Simulation summary

crystal  symmetry  functional  K0 [GPa]
Nb2Re2S7Te  Pm  r2SCAN+D3(BJ)  54
Ga4Ag8Sr  I4/mmm, No. 139  r2SCAN+rVV10  90
In3Sc4  R-3, No. 148  DFT-r2SCAN  71
Si2ON2  Cmc2_1, No. 36  rVV10  119